At the r2SCAN+rVV10 level, CuGaGe2P4 [I-42m] shows a density ρ of 4.35 g cm⁻³, a formation energy with respect to competing phases of 15 meV/atom and a cohesion energy of 3.91 eV atom⁻¹. According to r2SCAN0, ZnS [P3m1] (at 4 GPa) has a calculated minimum direct band gap of 4.541 eV. Experiment gives ZnS (zincblende, F-43m) at ambient pressure a band gap of 3.66 eV (300 K, direct).